potassium cobalt indium chloride KCoInCl6 [C2, No. 5]
functional: r2SCAN+U+rVV10
distance between the nearest cobalt and chlorine atoms: 2.45 Å
distance between the nearest indium and chlorine atoms: 2.52 Å
distance between the nearest potassium and chlorine atoms: 3.08 Å

NiCu9Au2 intermetallic [P-1, No. 2]
functional: r2SCAN
dNN(Cu–Cu): 2.46 Å
distance between the nearest nickel and copper atoms: 2.53 Å
distance between the nearest copper and gold atoms: 2.56 Å